Simulation summary

## Rb2SnH6 (P-3m1)
MACE-MPA-0 (machine-learned potential) results
bulk modulus: 17 GPa

## Co2AgCu2 (R-3m)
EAM (force field) results
bulk modulus: 138 GPa